DFT results

| compound | symmetry | system | functional | result |
|---|---|---|---|---|
| LiOH | P4/nmm | sheet, 2 layers | PBE+D3(BJ) | cleavage energy 0.5 J/m² |
| tetragonal K4Li4Te3S | I4mm, tetragonal | - | PET-OMAD-S (machine-learned potential) | E_f -1.1 eV per atom |
| tetragonal GaAl3N4 | I-42m, tetragonal | -1.5% biaxial strain in the (100) plane | PBEsol | bulk modulus K 209 GPa |
| tetragonal Sc2UO5F2 | P4/mmm, tetragonal | - | r2SCAN | calculated band gap 2.1 eV |
| tetragonal rutile SnO2 | - | +3% biaxial strain in the (001) plane | revPBE+D3(BJ) | strain energy per atom 16.40 meV/atom; direction-averaged in-plane stress σ_ip (positive for tension) 6.535 GPa |
| rhombohedral Mg2GaNbO6 | R3, rhombohedral | - | HSE06 | calculated direct band gap 5.26 eV |
| cubic Fe3Co4Ga | Im-3m, cubic | double counting: fixed, kelvin: 600 | PBEsol+DMFT at 600 K with a fixed double counting, paramagnetic | gap in the paramagnetic DMFT spectral function 0.0 eV; largest long-time local moment (z component, paramagnetic DMFT) 2.5 μB; largest single-axis instantaneous local moment from dynamical mean-field theory 2.72 μB |
| hexagonal RbMgCl3 | P6_3/mmc, hexagonal | - | r2SCAN+rVV10 | cell volume per atom 26 Å³ per atom |
| MnSb2F12 | - | sheet, -0.75% uniaxial strain in its plane, at right angles to a shortest lattice vector | HSE03 | calculated band gap 4.4 eV |
| rhombohedral Ba3Cd2O3Se2 | R3m, rhombohedral | - | r2SCAN+rVV10 | net spin moment 0.0 μB/atom |
| NaCo2TeO6 | Fdd2 | - | r2SCAN+U | cell volume per atom 11 Å³ per atom |
| monoclinic Sr2HfZrO6 | P2_1/m, monoclinic | - | r2SCAN | ε(0) 32 |